| Compound | Space group | System | Functional | Remark | Result |
|---|---|---|---|---|---|
| InZn2AgTe4 | I-42m, tetragonal | self-localized electron | r²SCAN+rVV10 | no self-trapped carrier was found | trapping energy 0.00 eV |
| Mn3CrAs4 | P2/m, monoclinic | - | r²SCAN | - | site moments (Cr) 3.12 μB |
| Sr2TaVO6 | I4/m | - | r²SCAN+U | - | rms displacement along one axis at 0 K (Sr) 0.041 Å; rms displacement along one axis at 0 K (Ta) 0.026 Å; rms displacement along one axis at 0 K (V) 0.035 Å; rms displacement along one axis at 0 K (O) 0.058 Å |
| D019 Ti3Sn | P63/mmc | - | SCAN | - | reflectance at 589 nm 52.43 %; refractive index at 589 nm 3.079; extinction coefficient at 589 nm 3.042; refractive index at 193 nm 1.615; extinction coefficient at 193 nm 2.497 |
| PuRhZnO6 | P-31c, trigonal | - | r²SCAN | - | energy above hull 107 meV/atom; cohesive energy 4.79 eV/atom; density 8.13 g/cm³; formation energy with spin-orbit coupling -1.837 eV/atom |
| Hg4SSe2Te | R3m | - | HISS+SOC | - | calculated band gap 0.00 eV |
| TiSb2 | I4/mcm | (112) surface | r²SCAN | - | surface energy 0.84 J/m2 |
| ZrMo2O7 | Pc | - | r²SCAN+rVV10 | - | largest atomic moment 0.19 μB; magnetisation 0.00 T; size of the spin polarisation at Fermi level 0.00 % |
| SrS3 | Aea2, orthorhombic | - | r²SCAN + spin-orbit coupling | - | undoped Seebeck coefficient (900 K) 195 μV/K |
| In2PrRbBr6 | R3, rhombohedral | - | HSE | 4f levels left out | calculated band gap 3.83 eV |
| Ga3PtY3Si2 | P-62m, hexagonal | - | r²SCAN | - | field gradient Vzz (Y) -2.08 ×10²¹ V/m²; field gradient Vzz (Ga) -5.99 ×10²¹ V/m²; field gradient's asymmetry (Ga) 0.10; quadrupole coupling size (Ga) 24.8 MHz; highest NQR line (Ga) 12.4 MHz |
| V4NbGe | Cmmm, orthorhombic | - | revTPSS | - | density of states within about 0.4 eV of the Fermi level 1.017 states/eV per atom |